DFT results

| compound | symmetry | system | method | remark | result | expt. |
|---|---|---|---|---|---|---|
| DyRhIn | #189 | - | DFT (r2SCAN) | - | bulk modulus B 109 GPa | - |
| Nb3Cr3N | #227 | neutral N vacancy (V_{N}), N-rich limit | DFT (r2SCAN) | - | ΔEf 3.74 eV | - |
| baddeleyite (zirconium(IV) oxide) | - | pressurized to 15 GPa | DFT (PBEsol) | without LO-TO splitting | highest-frequency Γ mode without LO–TO splitting 751 cm^-1 | ZrO2 (monoclinic, P21/c) at ambient pressure: highest zone-centre phonon 757 cm⁻¹ (highest Raman-active mode, Raman spectroscopy) |
| Nb4MoIr3 | I4/mmm | - | DFT (PBEsol) | - | E_f -0.27 eV per atom | - |
| film of rhombohedral MoS2 (0001) on orthorhombic SrSi6N8 (010) | - | - | r²SCAN+rVV10 with HSE06 band edges | - | barrier height for holes going from MoS2 to SrSi6N8 1.23 eV; barrier height for electrons going from SrSi6N8 to MoS2 -1.80 eV | - |
| IrPd | Pmmn | - | DFT (r2SCAN) | - | unscreened Drude plasma energy 5.87 eV; smallest eigenvalue of the unscreened plasma frequency tensor 5.03 eV; Q_LSP (−ε′/ε″) at 633 nm 0.88; solar absorptance αs (opaque) 21 %; VLT (10 nm film) 11 %; width of the photon-energy range with hyperbolic dispersion 0.00 eV | - |
| La4Al3O10 | #139 | - | DFT (r2SCAN) | - | O 2p electron count per atom (filled states) 5.0; mean energy of the filled oxygen 2p states measured from the Fermi level -6.45 eV | - |
| Sc4InN5 | #87 | - | DFT-LDA | - | directionally averaged hole effective mass (harmonic mean) 0.436 m₀ | - |
| platinum(IV) selenide | #166 | - | r²SCAN+rVV10 | - | me* (DOS) 1.6 m₀; conduction-band effective DOS at 300 K 5e+19 per cm³; energy distance from the lowest conduction band to the next 1.44 eV; effective hole mass 0.99 m₀; DOS effective mass m*_DOS (holes) 2.8 m₀; valence band effective density of states Nv at 300 K 1.2e+20 per cm³ | - |
| lutetium disilicate | #12 | substitutional Mg on the Lu site (Mg_{Lu}) | r²SCAN with HSE06 band edges | further charges may be stable | (0/-1) charge transition level above the VBM 1.60 eV; (0/-1) charge transition level below the CBM 4.94 eV | - |
| ScWC2 | #166 | - | DFT (r2SCAN) | - | lightness (L*) 71; color coordinate a* 0.00; CIELAB b* -1; C* 1 | - |
| YMgPd4Zn2 | #166 | - | DFT (r2SCAN) | elastically unstable | 11 component of the elastic stiffness tensor in Voigt notation 171 GPa; 12 component of the elastic stiffness tensor in Voigt notation 110 GPa; 13 component of the elastic stiffness tensor in Voigt notation 90.2 GPa; 33 component of the elastic stiffness tensor in Voigt notation 89.7 GPa; 44 component of the elastic stiffness tensor in Voigt notation 21.5 GPa; 14 component of the elastic stiffness tensor in Voigt notation -28.6 GPa | - |
| CeCoSi | #129 | uniaxial strain ε = +0.75% along [001] | CHGNet 0.3.0 (machine-learned potential) | - | strain energy 0.134 meV atom⁻¹; uniaxial stress (tension positive) 0.336 GPa | - |
| Al3Sc (111)/Zr-terminated ZrB2 (0001) stack | - | - | r²SCAN+rVV10 | - | interface separation energy 3.47 J/m^2; min(W_sep, 2γ_metal) 3.00 J/m^2; contact angle 0 degrees; interface distance d_int 2.57 Å | - |
| sodium indate | #122 | - | DFT (PBEsol) | doubtful: it relaxed to a cell whose proportions differ from the given one's by over 8% | orientationally averaged electronic relative permittivity εr,∞ 3.800; directionally averaged long-wavelength refractive index 1.949 | - |
| Mo0.25W0.75Te2 on PtSTe | - | - | r²SCAN+rVV10 | - | interface binding energy 15.9 meV/Å²; vertical distance between the layers 3.90 Å; interface dipole Δ -0.0663 eV | - |
| Lu3Si5/Ga2AsP (001) Schottky contact | - | - | r²SCAN with HSE06 band edges | this method failed a lab check: a barrier's change between two contacts on one III–V crystal; this method failed a lab check: a barrier's change between two nitrides or other such compounds on Si or Ge | n-type SBH 1.07 eV; p-type SBH 0.74 eV | - |
| strontium niobium oxynitride | #99 | - | DFT (r2SCAN) | - | mean Bader atomic volume of strontium 16.8 Å3; mean Bader atomic volume of niobium 9.9 Å3; mean Bader atomic volume of oxygen 13.5 Å3; mean Bader atomic volume of nitrogen 16.6 Å3 | - |
| PuBr2Cl4 | C2/m | - | r²SCAN+rVV10 | - | distance between nearest bromine atoms 2.32 Å; first-neighbor distance r(Pu–Cl) 2.50 Å | - |
| Sr2Cu(PO4)2 | #12 | - | r²SCAN+U with independent particles and r²SCAN+U's gap, at long wavelengths | - | static birefringence Δn (IPA) 0.086; independent-particle refractive index in the long-wavelength limit 1.72 | - |
| In3Ga2Al2P7 | R3m | - | hybrid DFT (HSE06) | - | theoretical largest spacing between adjacent energy levels near the Fermi level 1.785 eV; theoretical electronic gap between occupied and empty levels 1.785 eV | - |
| O-Ti2NbAl | - | O at an interstitial site (O_{i}) | DFT (r2SCAN) | - | interstitial oxygen binding energy 4.92 eV; volume occupied by a single inserted O atom 5.5 Å3; change in total cell magnetisation on addition of one oxygen atom 0.00 Bohr magnetons | - |
| β-KBiP2Se6 | - | - | r²SCAN+rVV10 | - | electric field gradient Vzz at K -0.28 ×10²¹ V/m²; electric field gradient asymmetry η at the potassium nucleus 0.83; magnitude of e²qQ/h at the K site 0.404 MHz; K NQR frequency ν_NQR (highest line) 0.224 MHz; electric field gradient Vzz at Bi -8.74 ×10²¹ V/m²; electric field gradient asymmetry η at the bismuth nucleus 0.70 | - |
| Pd6Zn2Bi | #12 | - | DFT (r2SCAN) | - | 400–700 nm absorption cross section per volume of a sphere in water in the small-particle limit 19 μm²/μm³; 700–1350 nm absorption cross section per volume of a sphere in water in the small-particle limit 4.3 μm²/μm³ | - |